DFT results

According to r²SCAN+U, Ca2MnPuO6 in R-3, no. 148 has an electric field gradient Vzz at Ca of 3.33 ×10²¹ V/m², an EFG asymmetry parameter η at the Ca site of 0.00, a size of the Ca NMR quadrupolar coupling CQ of 3.29 MHz, a highest Ca NQR frequency of 0.705 MHz, an electric field gradient Vzz at Mn of -0.104 ×10²¹ V/m² and an EFG asymmetry parameter η at the Mn site of 0.00.